compound & symmetry & system & method & result \\
\hline
hafnium silicate & I4$_{1}$/amd & Al$_{\mathrm{Si}}$-Y$_{\mathrm{Hf}}$ pair & HSE06 hybrid DFT & net spin magnetic moment m$_{s}$ at defect charge -1 1 μ_B; net spin magnetic moment m$_{s}$ at defect charge -2 0 μ_B \\
SrRh$_{6}$P$_{4}$ & P-6m2 & - & r2SCAN meta-GGA & nearest-neighbour Rh–P distance 2.39 Å; nearest-neighbour Sr–P distance 2.98 Å \\
Cd$_{2}$ZnTe$_{3}$ & Cc & point defect Co$_{\mathrm{Zn}}$, in the growth environment that most promotes this defect & r²SCAN+rVV10 with HSE06 band edges & ΔE$_{f}$(q = 0) with the Fermi energy at the VBM 0.40 eV; ΔE$_{f}$(q = -1) with the Fermi energy at the VBM 1.84 eV \\
ordered CaSe$_{0.25}$S$_{0.75}$ & P4/mmm & electrons & HSE06 + SOC & maximum power factor divided by relaxation time at 300 K 10 ×10¹⁰ W/(m K² s); maximum power factor divided by relaxation time at 600 K 29 ×10¹⁰ W/(m K² s); maximum power factor divided by relaxation time at 900 K 52 ×10¹⁰ W/(m K² s) \\
U$_{3}$TiGe$_{5}$ & P6$_{3}$/mcm & - & r2SCAN meta-GGA & Bader volume averaged over U sites 20.9 Å3; Bader volume averaged over Ti sites 10.9 Å3; Bader volume averaged over Ge sites 21.8 Å3 \\
LaScIr$_{4}$ & F-43m & - & r2SCAN meta-GGA & V/N 17.9 Å³/atom \\
HfMo$_{3}$Mn$_{8}$ & P3m1 & - & r2SCAN meta-GGA & d ln M/d ln V 1.57; inverse volume compressibility 119 GPa \\
LaBiS$_{3}$ & P2$_{1}$/m & - & r²SCAN+rVV10 & formation energy -1.51 eV per atom \\
LaIr$_{2}$Si$_{2}$ & P4/nmm & - & r2SCAN meta-GGA & transition temperature T$_{c}$ calculated with μ* set to 0.10 3.5 K; transition temperature T$_{c}$ calculated with μ* set to 0.16 1.6 K \\
cubic InP(110)/zinc-blende ZnTe(110) & - & - & r²SCAN+rVV10 & interfacial work of separation 1.25 J/m2; minimum atom–atom distance between film and substrate 2.33 Å; interfacial dipole -0.0463 eV \\
MgCdSnF$_{6}$ & P312 & - & r2SCAN meta-GGA & zz component of the Mg electric-field-gradient tensor in its principal axis system 0.26 ×10²¹ V/m²; asymmetry parameter η of the Mg EFG tensor 0.00; abs(C$_{Q}$) for Mg 1.25 MHz; highest Mg NQR frequency 0.375 MHz; zz component of the Cd electric-field-gradient tensor in its principal axis system 5.91 ×10²¹ V/m²; asymmetry parameter η of the Cd EFG tensor 0.00 \\
cubic KMgF$_{3}$(110)/orthorhombic ScAlN$_{2}$(010) [wurtzite (10-10)], fit 2 & - & - & r²SCAN+rVV10 & interfacial work of separation 1.27 J/m2; minimum atom–atom distance between film and substrate 2.05 Å; interfacial dipole 0.734 eV \\
indium monosulfide & R-3m & - & r2SCAN meta-GGA & ΔE(VB1–VB2) 1.45 eV \\
La$_{2}$OSeF$_{2}$ & R-3m & holes & r²SCAN + SOC & maximum S²σ/τ at 600 K for abs(S) ≥ 100 μV/K 13 ×10¹⁰ W/(m K² s) \\
MgHf$_{2}$Ti$_{3}$Ni$_{6}$ & Immm & - & r2SCAN meta-GGA & average distance from Hf to its 8 nearest neighbors 2.694 Å \\
D0a TaNi$_{3}$(010)/orthorhombic Cu$_{2}$GeTe$_{3}$(010) & - & - & r²SCAN+rVV10 & interfacial work of separation 2.55 J/m2; minimum atom–atom distance between film and substrate 2.44 Å; V$_{CPD}$ 0.129 eV \\